First-principles data

HSE06 hybrid DFT run on TlSb (space group C2/m) finished: computed energy gap = 0.00 eV
HSE06 hybrid DFT run on ZrPd2O6 (space group P-31m), uniaxial [1-100] strain of +1%, laterally clamped finished: computed energy gap = 2.69 eV
HSE06 hybrid DFT run on C14H13NO (space group Pc) finished: computed energy gap = 3.10 eV
HSE06 hybrid DFT run on TaMnFeGe (space group F-43m) finished: computed energy gap = 1.30 eV
HSE06 hybrid DFT run on Na2Sc2TcO6 (space group C2/m) finished: computed energy gap = 3.52 eV
HSE06 hybrid DFT run on Li2MnScSe4 (space group P2/m) finished: computed energy gap = 0.00 eV
HSE12s run on BaNbS3 (space group Pm-3m) finished: computed energy gap = 0.00 eV
DD-RSH-CAM with spin-orbit coupling run on CdZrO3 (space group Pnma) finished: computed energy gap = 5.02 eV